formula  space group  system  method  remark  heat of solution at saturation [eV]  change of volume [Å³ per solute atom]
Co2B  I4/mcm  dilute Si solute  r2SCAN  it replaces Co  0.91  0.0